Computed values

r²SCAN run on PtCeH₅ (#44) finished: calculated direct band gap = 0.17 eV, calculated band-gap energy (incl. SOC) = 0.18 eV
r²SCAN run on Ni₆LaSi₄ (#187) finished: volume per atom = 13 Å³/atom
r2SCAN+rVV10 run on amorphous Nb₁₈Ga₁₄.₈O₆₇.₂ (remark: a learned potential made the glass) finished: constant-volume specific heat (harmonic approximation, 100 K) = 0.205 J/(g K), constant-volume specific heat (harmonic approximation, 150 K) = 0.305 J/(g K), constant-volume specific heat (harmonic approximation, 200 K) = 0.383 J/(g K), constant-volume specific heat (harmonic approximation, 250 K) = 0.441 J/(g K), constant-volume specific heat (harmonic approximation, 300 K) = 0.486 J/(g K), constant-volume specific heat (harmonic approximation, 400 K) = 0.545 J/(g K)
r2SCAN+rVV10 run on C₁₅H₁₀BrClO₃ (#2) finished: mean C Bader volume = 9.8 Å^3, mean H Bader volume = 6.2 Å^3, mean O Bader volume = 16.1 Å^3, mean Br Bader volume = 35.8 Å^3, mean Cl Bader volume = 32.8 Å^3
r2SCAN + SOC run on CeBa₂PoO₆ (#148) finished: valence-band spin splitting = 0.00 meV, spin-splitting parameter α of the valence band = 0.00 eV Å, spin-orbit-induced spin splitting in the conduction band = 0.00 meV, spin-splitting coefficient α for conduction electrons = 0.00 eV Å
HSE06 run on Cu₂ZnSiS₄ (copper zinc silicon sulfide) (#7), N replacing S, Wyckoff position 2a (0.16, 0.17, 0.5) (remark: further charges may be stable) finished: trap level Et − Ev (0/-1) = 0.63 eV, trap depth Ec − Et (0/-1) = 2.42 eV
r2SCAN+rVV10 run on ZrTe₂Br₅ (#12) finished: energy above the convex hull = 3 meV per atom, atomization energy per atom = 3.35 eV atom⁻¹, crystal density = 4.54 g/cm³, ΔEf with SOC = -1.054 eV atom⁻¹
r2SCAN+U+rVV10 run on Fe₂BaRbCl₈ (#12) finished: μ_0M_s = 0.29 T, P(EF) = -100 %